1. Ag2HgSiSe3Te (space group Cm, monoclinic): DFT-HSE06 unit-cell volume 437.7 Å³, number of atoms in the cell 16